Calculations on KY2Bi20Cu12O24Se10 (space group Pmm2, orthorhombic) with r²SCAN+rVV10 yield a cell volume of 1214 Å³ and a number of formula units Z of 1.
Calculations on CuZn2ScO4 (space group P-3m1, trigonal) with DFT (r2SCAN) yield a cell volume (8 atoms) of 98.00 Å³.